First-principles data

At the DFT (PBEsol) level, rock-salt caesium hydride in Fm-3m shows a hole conductivity effective mass (directional harmonic mean) of 0.615 m0, an isotropic shear modulus μ (Hill approximation) of 7.54 GPa, a polycrystalline Young's modulus (Hill) of 18.17 GPa, a c11 of 26.52 GPa and a c12 of 2.12 GPa.

According to DFT (r2SCAN), orthorhombic Ca2YRuO6 (calcium yttrium ruthenium oxide) in Cmc2_1 has an average volume per atom of 13.8 Å3/atom.